{"formula": "Ruddlesden-Popper Ba4Zr3S10", "sg": "No. 139", "xc": "r2SCAN+rVV10", "electron Fröhlich coupling constant α": 1.51, "large electron polaron binding energy [meV]": 53.9, "electron large-polaron effective mass [m0]": 0.489, "Fröhlich hole–LO-phonon coupling constant α": 2.41, "Fröhlich polaron binding energy for holes [meV]": 86.3}